* Cr1 F6 Pt1 Rb1 (space group No. 216): r2SCAN+U volume of the unit cell (36 atoms) 563.8 Å³, volume per atom 15.66 Å³
* Ba1 La5 S5 Zn1 (space group No. 129): DFT (r2SCAN) volume of the unit cell (Z = 2) 657.4 Å³, volume per atom 27.39 Å³
* Mo1 Se1 Te1 (space group No. 164): rVV10 volume of the unit cell (6 atoms) 142.6 Å³
* B1-MoN: DFT (r2SCAN) volume of the unit cell 81.17 Å³, number of formula units Z 4
* Ge1 Nb1 Ni1 (space group No. 216): DFT (PBEsol) volume of the unit cell (12 atoms) 183.8 Å³
* B6 Co2 F3 N1 O12 (space group No. 1): r2SCAN+U+rVV10 volume of the unit cell 237.4 Å³, number of formula units Z 1, volume per atom 9.890 Å³
* rhombohedral Sb: CHGNet 0.3.0 (machine-learned potential) (remark: doubtful: it relaxed to a cell whose proportions differ from the given one's by over 8%) volume of the unit cell (hexagonal axes, 6 atoms) 184.3 Å³
* Cs2LiNp3S8 (space group P1): r2SCAN+rVV10 volume of the unit cell (Z = 1) 446.2 Å³
* Ca1 Pt1 (space group No. 63): DFT (r2SCAN) volume of the unit cell (Z = 4) 182.4 Å³
* Ba2TaSnO6 (space group P4/mmm): r2SCAN+rVV10 volume of the unit cell (Z = 1) 143.3 Å³
* F6 Mn1 Sc1 (space group No. 15): r2SCAN+U volume of the unit cell 597.1 Å³, number of formula units Z 4
* B1 LaSe: MACE-MPA-0 (a learned potential that was trained on PBE), at its own relaxed structure and not DFT's volume of the unit cell (8 atoms) 227.0 Å³
* C5 Ge1 Sn6 (space group No. 156): DFT (PBEsol) volume of the unit cell 215.0 Å³, number of formula units Z 1, volume per atom 17.92 Å³
* Fe4 V1 W1 (space group No. 216): DFT (PBEsol) volume of the unit cell (24 atoms) 275.6 Å³
* RbAuI3 (space group I4/mmm): r2SCAN+rVV10 volume of the unit cell 793.4 Å³, number of formula units Z 4
* Fe1 O4 Rb1 Ti1 (space group No. 44): PBE+U volume of the unit cell (Z = 4) 554.7 Å³